CeNi2Al5 (Immm) by r2SCAN => energy above the hull (EAH) 0.0 meV/atom, atomisation energy per atom 4.52 eV atom⁻¹, density of states at the Fermi level 0.38 per eV per atom, bare electronic specific heat coefficient γ 7.12 mJ/(mol K²), mass per unit volume 4.90 g cm⁻³
Ca3Ce2ZrN6 (C2/m) by r2SCAN => isochoric molar heat capacity at 50 K 34 J/(mol K), isochoric molar heat capacity at 100 K 112 J/(mol K), isochoric molar heat capacity at 200 K 211 J/(mol K), isochoric molar heat capacity at 298 K 252 J/(mol K), isochoric molar heat capacity at 600 K 286 J/(mol K), isochoric molar heat capacity at 1000 K 294 J/(mol K)
Co2AlGe2 (P-3m1), biaxially strained by +2% in the (0001) plane by PBEsol+DMFT => Sommerfeld coefficient γ 4.830 mJ/(mol K²)
CaLaAgSi3 (Fmmm) by r2SCAN => energy above the hull (EAH) 0.0 meV/atom, atomisation energy per atom 4.45 eV atom⁻¹, density of states at the Fermi level 0.41 per eV per atom, bare electronic specific heat coefficient γ 5.82 mJ/(mol K²), mass per unit volume 4.65 g cm⁻³
ordered Co5Mo0.5W0.5Si4 (I4/mmm) by PBEsol+DMFT => Sommerfeld coefficient γ 42.47 mJ/(mol K²)
Ag12Ga3Sn (P4/mmm) by r2SCAN => energy above the hull (EAH) 45 meV/atom, atomisation energy per atom 2.86 eV atom⁻¹, density of states at the Fermi level 0.32 per eV per atom, bare electronic specific heat coefficient γ 12.2 mJ/(mol K²), mass per unit volume 9.65 g cm⁻³, E_form (SOC) 0.033 eV atom⁻¹
Sr4HfO6 (R-3c) by r2SCAN => phonon contribution to the entropy (T = 50 K) 24 J/(mol K), phonon contribution to the entropy (T = 100 K) 85 J/(mol K), phonon contribution to the entropy (T = 200 K) 198 J/(mol K), phonon contribution to the entropy (T = 298 K) 286 J/(mol K), phonon contribution to the entropy (T = 600 K) 462 J/(mol K), phonon contribution to the entropy (T = 1000 K) 598 J/(mol K)
CaWO4 (I41/a) by r2SCAN, harmonic, at constant volume => C_v (r2SCAN, harmonic, T = 298 K) 112.2 J/(mol K); vs expt.: heat capacity 116 J/(mol K) (scheelite, 292 to 323 K)
A15 Mo3Sn (Pm-3n), -1.6% biaxial strain in the (110) plane by PBEsol+DMFT => Sommerfeld coefficient γ 6.344 mJ/(mol K²)
Ir4Mn (C2/m), P = 8 GPa by PBEsol+DMFT => Sommerfeld coefficient γ 29.150 mJ/(mol K²)
W2Co (Fmmm) by PBEsol+DMFT => Sommerfeld coefficient γ 4.995 mJ/(mol K²)
manganese gallium sulfide (MnGa2S4) (I-4) by r2SCAN, quasi-harmonic to first order, at constant pressure, with the electrons' part, if any => constant-pressure heat capacity C_p at 300 K computed with the r2SCAN functional 156.8 J/(mol K)
diiron carbide (Fe2C) (I4/mcm), in the unit cell of Fe2B by PBEsol+DMFT => Sommerfeld coefficient γ 35.61 mJ/(mol K²)
CsIOF4 (Pnma) by r2SCAN+rVV10, harmonic => highest phonon frequency from r2SCAN with van der Waals corrections 898 1/cm, lattice vibrational entropy at T = 298 K calculated with vdW-corrected r2SCAN 231.7 J/(mol K), frequency of the most unstable phonon mode in r2SCAN with van der Waals corrections (negative, or 0 if none is unstable) 0 1/cm
PaRhIn5 (P4/mmm) by r2SCAN => energy above the hull (EAH) 0.0 meV/atom, atomisation energy per atom 3.80 eV atom⁻¹, density of states at the Fermi level 0.59 per eV per atom, bare electronic specific heat coefficient γ 9.73 mJ/(mol K²), mass per unit volume 9.34 g cm⁻³, E_form (SOC) -0.402 eV atom⁻¹
Ni3Te4 (C2/m) by r2SCAN => energy above the hull (EAH) 31 meV/atom, atomisation energy per atom 3.48 eV atom⁻¹, density of states at the Fermi level 0.54 per eV per atom, bare electronic specific heat coefficient γ 8.89 mJ/(mol K²), mass per unit volume 7.99 g cm⁻³, E_form (SOC) -0.184 eV atom⁻¹
Ni-substituted AgAl (1 of 10 Ag sites) by r2SCAN (remark: it fails the test of stability) => volume change relative to the constituent elements -0.551 %, heat of formation (ΔH_form) -0.0193 eV/atom, E_hull (compound itself excluded from the hull) 0.081 eV/atom
Au8Zn2Al (C2/m) by r2SCAN => energy above the hull (EAH) 15 meV/atom, atomisation energy per atom 3.27 eV atom⁻¹, density of states at the Fermi level 0.27 per eV per atom, bare electronic specific heat coefficient γ 7.2 mJ/(mol K²), mass per unit volume 15.46 g cm⁻³, E_form (SOC) -0.190 eV atom⁻¹
Fe7Co (P4/mmm) by r2SCAN => phonon contribution to the entropy (T = 50 K) 7.2 J/(mol K), phonon contribution to the entropy (T = 100 K) 44.0 J/(mol K), phonon contribution to the entropy (T = 200 K) 133.6 J/(mol K), phonon contribution to the entropy (T = 298 K) 201.6 J/(mol K), phonon contribution to the entropy (T = 600 K) 333.6 J/(mol K), phonon contribution to the entropy (T = 1000 K) 434.4 J/(mol K)
Ge3SiO8 (P2/m) by PBEsol => lowest zone-center optical phonon frequency (negative if imaginary) 164.6 1/cm, α_V/3 (300 K) 5.215 ppm/K, average Grüneisen parameter at 300 K 1.220, C_p at 300 K 200.4 J/(mol K), entropy S at T = 298.15 K 156.6 J/(mol K)
Na4VSe4 (P4_2/nmc) by r2SCAN+rVV10 => energy above the hull (EAH) 7 meV/atom, atomisation energy per atom 3.40 eV atom⁻¹, density of states at the Fermi level 0.10 per eV per atom, bare electronic specific heat coefficient γ 2.07 mJ/(mol K²), mass per unit volume 3.40 g cm⁻³
Ba3Nb2S7 (I4/mmm) by a learned potential, harmonic, on a structure that the potential relaxed and DFT didn't => upper-to-lower edge frequency ratio of the lowest phonon band gap (machine-learning potential, 1 if no gap) 1.07, vibrational zero-point energy calculated with a machine learning force field 32.9 meV/atom, vibrational entropy at 298 K from a machine-learning potential 421 J/(mol K)
BaMgSnSb2 (Cmc2_1) by r2SCAN+rVV10 => energy above the hull (EAH) 78 meV/atom, atomisation energy per atom 3.29 eV atom⁻¹, density of states at the Fermi level 0.08 per eV per atom, bare electronic specific heat coefficient γ 1.00 mJ/(mol K²), mass per unit volume 5.30 g cm⁻³, E_form (SOC) -0.672 eV atom⁻¹
Ca3AuSb (P2_1/m) by r2SCAN+rVV10 => energy above the hull (EAH) 96 meV/atom, atomisation energy per atom 3.54 eV atom⁻¹, density of states at the Fermi level 0.34 per eV per atom, bare electronic specific heat coefficient γ 4.05 mJ/(mol K²), mass per unit volume 5.01 g cm⁻³, E_form (SOC) -0.894 eV atom⁻¹
Nb9Mn4Ge (I4/mcm) by r2SCAN => atomisation energy per atom 5.46 eV atom⁻¹, density of states at the Fermi level 0.71 per eV per atom, bare electronic specific heat coefficient γ 23.4 mJ/(mol K²), mass per unit volume 8.13 g cm⁻³
Sc2Zr2Co3 (I2_13) by r2SCAN => energy above the hull (EAH) 193 meV/atom, atomisation energy per atom 4.91 eV atom⁻¹, density of states at the Fermi level 0.70 per eV per atom, bare electronic specific heat coefficient γ 11.55 mJ/(mol K²), mass per unit volume 6.19 g cm⁻³
P2O5-doped SiO2 glass (7.5 mol% P2O5) by r2SCAN+rVV10 (remark: a learned potential made the glass; the cells have voids) => vibrational entropy at 300 K 1.68 k_B per atom, E_ZPE 105 meV/atom
Gd6CoTe2 (P-62m), -2% uniaxial deformation along [0001] by PBEsol+DMFT => Sommerfeld coefficient γ 20.088 mJ/(mol K²)
Fe2Co2Al3Si (P4/mmm), +1% uniaxial deformation along [001] by PBEsol+DMFT => Sommerfeld coefficient γ 30.144 mJ/(mol K²)
MgZrPtCu (F-43m) by r2SCAN => energy above the hull (EAH) 27 meV/atom, atomisation energy per atom 4.89 eV atom⁻¹, density of states at the Fermi level 0.61 per eV per atom, bare electronic specific heat coefficient γ 5.80 mJ/(mol K²), mass per unit volume 9.30 g cm⁻³, E_form (SOC) -0.637 eV atom⁻¹
amorphous Fe59B27Nb14 by r2SCAN (remark: a learned potential made the glass) => vibrational entropy at 300 K 2.92 k_B per atom, E_ZPE 51.6 meV/atom
HfTa2Mn9 (R-3m) by r2SCAN => energy above the hull (EAH) 79 meV/atom, atomisation energy per atom 4.29 eV atom⁻¹, density of states at the Fermi level 0.65 per eV per atom, bare electronic specific heat coefficient γ 18.4 mJ/(mol K²), mass per unit volume 9.90 g cm⁻³, E_form (SOC) -0.015 eV atom⁻¹